Compound & Symmetry & Functional & Result \\
\hline
LaP$_{3}$N$_{6}$ & No. 61 & r2SCAN & cell volume V 1064 Å³; number of formula units Z 8 \\
Ba4Pt4ZnCd3 & Imm2 & BEEF-vdW & conventional cell volume 705.4 Å³; number of atoms in the cell 24 \\
Mg$_{2}$InIrTeO$_{8}$ & No. 5 & r2SCAN & unit cell volume 312.5 Å³; number of formula units Z 2 \\
Nb$_{4}$P$_{2}$N$_{3}$ & No. 164 & r2SCAN & unit cell volume (Z = 1) 112.2 Å³; volume per atom 12.47 Å³ \\
Li$_{4}$OsO$_{5}$ & No. 87 & r2SCAN & cell volume V 171.2 Å³; number of formula units Z 2 \\
HfMoS$_{4}$ & No. 6 & LDA & conventional cell volume (Z = 1) 108.6 Å³ \\
La$_{2}$HfTiO$_{4}$N$_{2}$ & No. 7 & r2SCAN & unit cell volume 263.6 Å³; number of formula units Z 2 \\
CrAsSe & No. 198 & r2SCAN & unit-cell volume (12 atoms) 229.9 Å³ \\